First-principles data

When orthorhombic CaLa5Pt6 (#71) is calculated with r²SCAN, the 3d-projected local density of states at the Fermi level per eV per calcium atom is 0.22, the 5d-projected local density of states at the Fermi level per eV per lanthanum atom is 0.61, the 4f-projected local density of states at the Fermi level per eV per lanthanum atom is 0.078 and the 5d-projected local density of states at the Fermi level per eV per platinum atom is 0.17.

When Sc7Zr3 (C2/m) is calculated with r²SCAN, the 3d-projected local density of states at the Fermi level per eV per scandium atom is 0.84 and the 4d-projected local density of states at the Fermi level per eV per zirconium atom is 1.12.

When tetragonal Pt6RhTi (#123) is calculated with r²SCAN, the 3d-projected local density of states at the Fermi level per eV per titanium atom is 0.46, the 4d-projected local density of states at the Fermi level per eV per rhodium atom is 2.05 and the 5d-projected local density of states at the Fermi level per eV per platinum atom is 0.94.

We ran r²SCAN on monoclinic GeIn5Mg6 (#10) and found that its 5s-projected local density of states at the Fermi level per eV per indium atom is 0.097, its 5p-projected local density of states at the Fermi level per eV per indium atom is 0.41, its 4s-projected local density of states at the Fermi level per eV per germanium atom is 0.068 and its 4p-projected local density of states at the Fermi level per eV per germanium atom is 0.38.

When triclinic Au3Cu3Zn8 (#2) is calculated with r²SCAN, the 3d-projected local density of states at the Fermi level per eV per copper atom is 0.082, the 5d-projected local density of states at the Fermi level per eV per gold atom is 0.058 and the 3d-projected local density of states at the Fermi level per eV per zinc atom is 0.005.

We ran r²SCAN on tetragonal As4Co3La2Ru (#115) and found that its 5d-projected local density of states at the Fermi level per eV per lanthanum atom is 0.52, its 4f-projected local density of states at the Fermi level per eV per lanthanum atom is 0.090, its 3d-projected local density of states at the Fermi level per eV per cobalt atom is 0.64, its 4d-projected local density of states at the Fermi level per eV per ruthenium atom is 0.82, its 4s-projected local density of states at the Fermi level per eV per arsenic atom is 0.021 and its 4p-projected local density of states at the Fermi level per eV per arsenic atom is 0.22.

We ran r²SCAN on tetragonal Ge4IrLa2Zn3 (#115) and found that its 5d-projected local density of states at the Fermi level per eV per lanthanum atom is 0.65, its 4f-projected local density of states at the Fermi level per eV per lanthanum atom is 0.13, its 5d-projected local density of states at the Fermi level per eV per iridium atom is 0.82, its 3d-projected local density of states at the Fermi level per eV per zinc atom is 0.016, its 4s-projected local density of states at the Fermi level per eV per germanium atom is 0.048 and its 4p-projected local density of states at the Fermi level per eV per germanium atom is 0.36.

We ran r²SCAN on tetragonal Fe2NiTi (#123) and found that its 3d-projected local density of states at the Fermi level per eV per titanium atom is 0.65, its 3d-projected local density of states at the Fermi level per eV per iron atom is 0.93 and its 3d-projected local density of states at the Fermi level per eV per nickel atom is 0.50.

When Y3Ag4Ga4 (Immm) is calculated with r²SCAN, the 4d-projected local density of states at the Fermi level per eV per yttrium atom is 0.80, the 4d-projected local density of states at the Fermi level per eV per silver atom is 0.070, the 4s-projected local density of states at the Fermi level per eV per gallium atom is 0.027 and the 4p-projected local density of states at the Fermi level per eV per gallium atom is 0.40.

We ran r²SCAN+rVV10 on Y6As2PTe3 (C2/m) and found that its 4d-projected local density of states at the Fermi level per eV per yttrium atom is 0.59, its 4s-projected local density of states at the Fermi level per eV per arsenic atom is 0.004, its 4p-projected local density of states at the Fermi level per eV per arsenic atom is 0.065, its 3p-projected local density of states at the Fermi level per eV per phosphorus atom is 0.047, its 5s-projected local density of states at the Fermi level per eV per tellurium atom is 0.003 and its 5p-projected local density of states at the Fermi level per eV per tellurium atom is 0.079.

When tetragonal O6SbScTa (#102) is calculated with r²SCAN, the 3d-projected local density of states at the Fermi level per eV per scandium atom is 0.086, the 5d-projected local density of states at the Fermi level per eV per tantalum atom is 0.29, the 5s-projected local density of states at the Fermi level per eV per antimony atom is 0.46, the 5p-projected local density of states at the Fermi level per eV per antimony atom is 0.018 and the 2p-projected local density of states at the Fermi level per eV per oxygen atom is 0.072.

When hexagonal Pd6Si4Y (#187) is calculated with r²SCAN, the 4d-projected local density of states at the Fermi level per eV per yttrium atom is 0.72, the 4d-projected local density of states at the Fermi level per eV per palladium atom is 0.24 and the 3p-projected local density of states at the Fermi level per eV per silicon atom is 0.36.

We ran r²SCAN+rVV10 on monoclinic MgSb6Sc5 (#12) and found that its 3d-projected local density of states at the Fermi level per eV per scandium atom is 0.16, its 5s-projected local density of states at the Fermi level per eV per antimony atom is 0.004 and its 5p-projected local density of states at the Fermi level per eV per antimony atom is 0.26.

We ran r²SCAN on La3Ru2Al3 (C2/m) and found that its 5d-projected local density of states at the Fermi level per eV per lanthanum atom is 0.40, its 4f-projected local density of states at the Fermi level per eV per lanthanum atom is 0.073, its 4d-projected local density of states at the Fermi level per eV per ruthenium atom is 0.48 and its 3p-projected local density of states at the Fermi level per eV per aluminum atom is 0.37.

When La11Pd4Ge6 (C2/m) is calculated with r²SCAN, the 5d-projected local density of states at the Fermi level per eV per lanthanum atom is 0.73, the 4f-projected local density of states at the Fermi level per eV per lanthanum atom is 0.058, the 4d-projected local density of states at the Fermi level per eV per palladium atom is 0.10, the 4s-projected local density of states at the Fermi level per eV per germanium atom is 0.007 and the 4p-projected local density of states at the Fermi level per eV per germanium atom is 0.17.

When rhombohedral LaPdPtZn (#160) is calculated with r²SCAN, the 5d-projected local density of states at the Fermi level per eV per lanthanum atom is 0.54, the 4f-projected local density of states at the Fermi level per eV per lanthanum atom is 0.059, the 4d-projected local density of states at the Fermi level per eV per palladium atom is 0.11, the 5d-projected local density of states at the Fermi level per eV per platinum atom is 0.14 and the 3d-projected local density of states at the Fermi level per eV per zinc atom is 0.010.

We ran r²SCAN on monoclinic AgBa4Ir (#15) and found that its 5d-projected local density of states at the Fermi level per eV per barium atom is 0.40, its 5d-projected local density of states at the Fermi level per eV per iridium atom is 0.091 and its 4d-projected local density of states at the Fermi level per eV per silver atom is 0.012.

When orthorhombic AsBi2Sc5 (#62) is calculated with r²SCAN, the 3d-projected local density of states at the Fermi level per eV per scandium atom is 1.01, the 6s-projected local density of states at the Fermi level per eV per bismuth atom is 0.004, the 6p-projected local density of states at the Fermi level per eV per bismuth atom is 0.062, the 4s-projected local density of states at the Fermi level per eV per arsenic atom is 0.005 and the 4p-projected local density of states at the Fermi level per eV per arsenic atom is 0.052.

We ran r²SCAN on cubic Fe3Pt (#225) and found that its 3d-projected local density of states at the Fermi level per eV per iron atom is 0.52 and its 5d-projected local density of states at the Fermi level per eV per platinum atom is 0.31.

We ran r²SCAN on hexagonal Fe3Ti2Zn (#194) and found that its 3d-projected local density of states at the Fermi level per eV per titanium atom is 0.74, its 3d-projected local density of states at the Fermi level per eV per iron atom is 0.61 and its 3d-projected local density of states at the Fermi level per eV per zinc atom is 0.031.

When orthorhombic AlCu2Se2Te (#36) is calculated with r²SCAN, the 3d-projected local density of states at the Fermi level per eV per copper atom is 0.59, the 3p-projected local density of states at the Fermi level per eV per aluminum atom is 0.060, the 5s-projected local density of states at the Fermi level per eV per tellurium atom is 0.009, the 5p-projected local density of states at the Fermi level per eV per tellurium atom is 0.52 and the 4p-projected local density of states at the Fermi level per eV per selenium atom is 0.63.

We ran r²SCAN on monoclinic CoNi2Pt (#8) and found that its 3d-projected local density of states at the Fermi level per eV per cobalt atom is 1.11, its 3d-projected local density of states at the Fermi level per eV per nickel atom is 1.01 and its 5d-projected local density of states at the Fermi level per eV per platinum atom is 0.46.

We ran r²SCAN on tetragonal AlIrZn2 (#139) and found that its 5d-projected local density of states at the Fermi level per eV per iridium atom is 0.33, its 3d-projected local density of states at the Fermi level per eV per zinc atom is 0.008 and its 3p-projected local density of states at the Fermi level per eV per aluminum atom is 0.25.

When tetragonal protactinium diphosphide (#129) is calculated with r²SCAN, the 6d-projected local density of states at the Fermi level per eV per protactinium atom is 0.23, the 5f-projected local density of states at the Fermi level per eV per protactinium atom is 1.03 and the 3p-projected local density of states at the Fermi level per eV per phosphorus atom is 0.16.

When orthorhombic Mg2Pd8Te (#71) is calculated with r²SCAN, the 4d-projected local density of states at the Fermi level per eV per palladium atom is 0.25, the 5s-projected local density of states at the Fermi level per eV per tellurium atom is 0.039 and the 5p-projected local density of states at the Fermi level per eV per tellurium atom is 0.51.

We ran r²SCAN on monoclinic CuGaY4 (#15) and found that its 4d-projected local density of states at the Fermi level per eV per yttrium atom is 0.87, its 3d-projected local density of states at the Fermi level per eV per copper atom is 0.081, its 4s-projected local density of states at the Fermi level per eV per gallium atom is 0.026 and its 4p-projected local density of states at the Fermi level per eV per gallium atom is 0.36.

We ran r²SCAN+rVV10 on tetragonal AsBaNb (#129) and found that its 5d-projected local density of states at the Fermi level per eV per barium atom is 0.31, its 4d-projected local density of states at the Fermi level per eV per niobium atom is 0.31, its 4s-projected local density of states at the Fermi level per eV per arsenic atom is 0.003 and its 4p-projected local density of states at the Fermi level per eV per arsenic atom is 0.026.

When orthorhombic Mg5Rh2 (#72) is calculated with r²SCAN, the 4d-projected local density of states at the Fermi level per eV per rhodium atom is 0.37.

We ran r²SCAN on orthorhombic NiSi3V12 (#47) and found that its 3d-projected local density of states at the Fermi level per eV per vanadium atom is 1.16, its 3d-projected local density of states at the Fermi level per eV per nickel atom is 0.53 and its 3p-projected local density of states at the Fermi level per eV per silicon atom is 0.17.

When half-Heusler MgNiSb is calculated with r²SCAN, the 3d-projected local density of states at the Fermi level per eV per nickel atom is 0.59, the 5s-projected local density of states at the Fermi level per eV per antimony atom is 0.026 and the 5p-projected local density of states at the Fermi level per eV per antimony atom is 0.60.

When orthorhombic C3MoTi2 (#62) is calculated with r²SCAN, the 3d-projected local density of states at the Fermi level per eV per titanium atom is 0.33, the 4d-projected local density of states at the Fermi level per eV per molybdenum atom is 0.59 and the 2p-projected local density of states at the Fermi level per eV per carbon atom is 0.13.

We ran r²SCAN on VMo4Al (C2/m) and found that its 3d-projected local density of states at the Fermi level per eV per vanadium atom is 0.71, its 4d-projected local density of states at the Fermi level per eV per molybdenum atom is 0.65 and its 3p-projected local density of states at the Fermi level per eV per aluminum atom is 0.32.